Formula	Space group	Case	Method	Remark	Result
delafossite CuRhO2	R-3m	-	DFT-r2SCAN	-	average on-site harmonic force constant for copper 174 N/m; average on-site harmonic force constant for rhodium 504 N/m; average on-site harmonic force constant for oxygen 281 N/m
monoclinic Sc3Pd2Zn4 intermetallic	C2/m, No. 12	-	DFT-r2SCAN	-	absorption cross section per unit volume of a small sphere in water from 400 to 700 nm 19 μm²/μm³; absorption cross section per unit volume of a small sphere in water from 700 to 1350 nm 5.6 μm²/μm³
amorphous Al2O3	-	Pd on Al's site, mean over sites, Fermi level at the valence band's top, against fcc Pd and fcc Al	DFT-r2SCAN	the same calculation in HSE06 failed its lab check; a learned potential made the glass	defect formation energy (q = +1) 7.68 eV; defect formation energy (q = 0) 8.20 eV; defect formation energy (q = -1) 9.75 eV; defect formation energy (q = -2) 12.55 eV; defect formation energy (q = -3) 16.15 eV
Sc2Pt4InSi	Amm2	-	DFT-r2SCAN	-	ħω_p 3.16 eV; root-mean-square Fermi velocity 5.27 ×10⁵ m/s; resistivity–mean free path product (ρλ) 28.3 ×10⁻¹⁶ Ω m²; ωp,min 2.09 eV; ωp,max 4.61 eV; figure of merit ρλ along the optimal transport axis 14.1 ×10⁻¹⁶ Ω m²
tetragonal Ca4AsPO	I4mm, No. 107	interstitial H, optimal growth conditions for forming the defect	r2SCAN with HSE06 band edges	-	formation energy ΔEf with the Fermi level at the center of the bandgap 1.24 eV
TiCu3Si3	Amm2	-	DFT-r2SCAN	-	D_calc 6.03 g/cm^3; energy relative to competing phases 36 meV per atom; E_coh 4.58 eV atom⁻¹; D(EF) 0.33 per eV per atom
rhombohedral K3Cu3P2 (potassium copper phosphide)	R-3m, No. 166	-	DFT-HSE06	-	optical permittivity ε_opt 5.87; refractive index n 2.42; birefringence δ 0.315; sub-gap reflectivity R 0.173; αe 27.4 Å³ per formula unit
SrCaSSe	R3m	-	DFT-PBEsol	-	static k value 11.8